Calculated properties

Crystal & Symmetry & Method & Result \\
\hline
2H-CuGaO2 & P63/mmc & PET-OMAD-S (machine-learned potential) & volume of the unit cell 87.27 Å³; number of atoms in the cell 8; volume per atom 10.91 Å³ \\
P6 Pd1 Sr1 & C2/m, #12 & sX-LDA & volume of the unit cell 323.9 Å³; number of formula units Z 2 \\
Ba1 Ga1 Sc1 Te4 & P$\bar{4}$2m, #111 & DFT-r2SCAN & unit cell volume (Z = 2) 522.6 Å³; volume per atom 37.33 Å³ \\
As1 Ni2 Te2 & P6$_{3}$/mmc, #194 & DFT-r2SCAN & volume of the unit cell 210.3 Å³; number of atoms in the cell 10 \\
Ag1 Cs1 S3 & C2/c, #15 & r2SCAN+D3(BJ) & unit cell volume 547.0 Å³; number of atoms in the cell 20 \\
Pt2 Ti1 Zn1 & Fm$\bar{3}$m, #225 & r2SCAN+SOC & cell volume (16 atoms) 238.8 Å³ \\
ordered Mg$_{0.25}$Hg$_{0.75}$Te & Amm2, #38 & PET-OMat-S (machine-learned potential) & unit-cell volume (16 atoms) 581.2 Å³ \\
CaAg2GeSi & I4mm & DFT-r2SCAN & volume of the conventional unit cell 196.9 Å³; number of atoms in the cell 10 \\
Al1 In7 N8 & Pm, #6 & PET-OMAD-S (machine-learned potential) & cell volume V 237.3 Å³; number of formula units Z 1 \\
Cd4 Se5 Zn1 & R$\bar{3}$m, #166 & MACE-MPA-0 (machine-learned potential) & cell volume V (hexagonal axes) 683.0 Å³; number of formula units Z 3; volume per atom 22.77 Å³ \\
Al2 Ga5 Ge1 & P3m1, #156 & PET-MAD-S 1.6 (machine-learned potential) & unit-cell volume (Z = 1) 174.7 Å³ \\
In2 Ir1 Sr1 & Cmcm, #63 & r2SCAN+rVV10 & unit cell volume (16 atoms) 380.9 Å³ \\
Ba1 Bi1 Li1 & P6$_{3}$/mmc, #194 & vdW-DF-cx & volume of the unit cell (6 atoms) 196.1 Å³; volume per atom 32.69 Å³ \\
GeSiO4 & R-3 & DFT-r2SCAN & volume of the unit cell (hexagonal axes, 108 atoms) 2586 Å³; volume per atom 23.94 Å³ \\
Ba1 Mo1 Nb1 O6 Sr1 & F$\bar{4}$3m, #216 & DFT-r2SCAN & volume of the conventional unit cell (Z = 4) 536.4 Å³ \\
Cd2 S1 Se1 & P3m1, #156 & DFT-PBEsol & cell volume 106.2 Å³; number of formula units Z 1; volume per atom 26.55 Å³ \\